Simulation summary

Ru2CuAl (P4/mmm) by DFT (PBEsol) -> lowest optical-branch frequency at the BZ center (negative for an imaginary mode) 48.20 cm⁻¹, phonon-limited basal-plane resistivity at 300 K 12.06 μΩ cm, 300 K lattice-scattering resistivity along c 11.14 μΩ cm, electron-phonon coupling constant λ 0.387, mean free path of electrons at 300 K 6.356 nm